Computed values

Calculations on tetragonal Zr$_{5}$Co$_{4}$Ru (space group P4/mmm) with DFT (r2SCAN) yield a minimum Zr–Co interatomic distance of 2.78 Å and a minimum Zr–Ru interatomic distance of 2.81 Å.
With r2SCAN+rVV10, we obtain for C15H15F3O (space group P21) a minimum C–H interatomic distance of 1.07 Å, a closest C–C contact distance of 1.21 Å, a minimum C–F interatomic distance of 1.35 Å and a minimum C–O interatomic distance of 1.37 Å.
Calculations on monoclinic ScZr$_{4}$N (space group C2/c) with DFT (r2SCAN) yield a minimum Zr–N interatomic distance of 2.24 Å and a minimum Sc–Zr interatomic distance of 3.22 Å.
With DFT (r2SCAN), we obtain for Cu5ZnAl2 (space group I4/mmm) a minimum Cu–Al interatomic distance of 2.51 Å, a closest Cu–Cu contact distance of 2.52 Å and a minimum Cu–Zn interatomic distance of 2.52 Å.
With DFT (r2SCAN), we obtain for tetragonal La$_{3}$Mg$_{2}$Al (space group P4/mmm) a minimum La–Al interatomic distance of 3.30 Å and a minimum La–Mg interatomic distance of 3.43 Å.
Calculations on triclinic LiFeV(P$_{2}$O$_{7}$)$_{2}$ (space group P1) with r2SCAN+U yield a minimum P–O interatomic distance of 1.49 Å, a minimum V–O interatomic distance of 1.85 Å, a minimum Li–O interatomic distance of 1.91 Å and a minimum Fe–O interatomic distance of 1.97 Å.
With DFT (r2SCAN), we obtain for monoclinic Bi$_{6}$HfO$_{8}$(PO$_{4}$)$_{2}$ (space group C2) a minimum P–O interatomic distance of 1.51 Å, a minimum Hf–O interatomic distance of 2.01 Å and a minimum Bi–O interatomic distance of 2.19 Å.
Calculations on Tl4La3CeS8 (space group R-3m) with r2SCAN+rVV10 yield a minimum Ce–S interatomic distance of 2.87 Å, a minimum La–S interatomic distance of 2.89 Å and a minimum Tl–S interatomic distance of 3.25 Å.